compound; theory; remark; Co spin magnetic moment ms [μ_B]
stannite CCoTS; revPBE+D3; D3 may have made this false; 1.88